First-principles data

compound  space group  functional  bulk modulus [GPa]  measured
cubic Ti3TaN  Pm-3m, No. 221  HSE06  195  -
cubic HgGa6GeAs8  F-43m, No. 216  r2SCAN  67  -
matlockite-type SrClF  P4/nmm, No. 129  r2SCAN+rVV10  58  bulk modulus 61 GPa
rhombohedral TbYSe2  R-3m, No. 166  r2SCAN  86  -
orthorhombic CaMgH2N2  Pnnm, No. 58  SOGGA  97  -
cubic Ga4SbAs3  P-43m, No. 215  r2SCAN+rVV10  69  -
bridgmanite (MgSiO3)  Pnma  r2SCAN  257  bulk modulus 245 GPa (perovskite, single crystal, 295 K, aggregate value from single-crystal moduli, Brillouin scattering)
tetragonal Rb2HgF4  I4/mmm, No. 139  r2SCAN  38  -
tetragonal BiSc4Te3  I4/mmm, No. 139  r2SCAN+rVV10  69  -
cubic CoBe  Pm-3m, No. 221  r2SCAN  208  -
rhombohedral KBi2NbO6  R3, No. 146  MACE-MPA-0 (machine-learned potential)  69  -
hexagonal TiNiSi  P-62m, No. 189  r2SCAN  186  -